LDA predicts that Al₂Pd₄NbTi (space group P3̄m1, no. 164) (superlattice with a 2 + 2 repeat) (remark: doubtful: it includes the strain energy of another functional's geometry) has a ΔEf of -0.60 eV per atom.

r2SCAN+rVV10 predicts that C₁₅H₁₈ClF₂NO (space group C2, no. 5) has a me* (6° from c*) of 3.5 m_e, an electron effective mass along the b axis of 3.8 m_e and an effective mass mn* for electrons 6° away from the a axis of 6.5 m_e.

r2SCAN+rVV10 predicts that TcAg₆Cl₁₂ (space group R3̄, no. 148) has an avg. Bader vol. (Ag) of 18.9 Å^3, an avg. Bader vol. (Tc) of 12.3 Å^3 and an avg. Bader vol. (Cl) of 25.6 Å^3.

r2SCAN predicts that PbRbSbO₄ (space group P2₁/m, no. 11) has an effective mass of holes in the b direction of 5.1 m_e, an effective mass of holes at an angle of 3° to [101̄] of 21 m_e and an effective mass of holes at an angle of 8° to [101] of 32 m_e.